{"formula": "ZnPbSn2P3Sb", "sg": "P1", "case": "+1% biaxial strain in the (100) plane", "xc": "PET-OMAD-S (machine-learned potential)", "lowest optical-branch frequency at the BZ center (negative for an imaginary mode) [cm^-1]": 46.59}
{"formula": "RuRh₂Al₃", "sg": "P4/mmm, tetragonal", "xc": "PET-OMat-S (machine-learned potential)", "lowest optical-branch frequency at the BZ center (negative for an imaginary mode) [cm^-1]": 114.2}